Simulation summary

r2SCAN predicts that FeK2FCl4 [P4/mmm] (remark: not the ground state) has a unit cell volume of 203.8 Å³, a number of atoms in the cell of 8 and a volume per atom of 25.48 Å³.
PBEsol gives iron monoboride [I4_1/amd] a unit cell volume of 124.6 Å³, a number of formula units Z of 8 and a volume per atom of 7.786 Å³.
r2SCAN+D4 gives P-phase sodium niobium oxide [Pbcm] a unit cell volume (Z = 8) of 471.2 Å³ and a volume per atom of 11.78 Å³.
HSE06 gives scandium molybdate [Pbcn] a unit cell volume (68 atoms) of 1249 Å³ and a volume per atom of 18.37 Å³.
r2SCAN predicts that ScMg2Si2 [P4/mmm] has a unit cell volume (5 atoms) of 95.10 Å³ and a volume per atom of 19.02 Å³.
BEEF-vdW predicts that rock-salt AgBr [Fm-3m] has a unit cell volume (8 atoms) of 209.7 Å³.
r2SCAN gives AlY [Cmcm] a unit cell volume (8 atoms) of 204.6 Å³ and a volume per atom of 25.57 Å³.
r2SCAN+rVV10 gives Ga2GeO5 [Pnnm] a unit cell volume of 389.8 Å³ and a number of atoms in the cell of 32.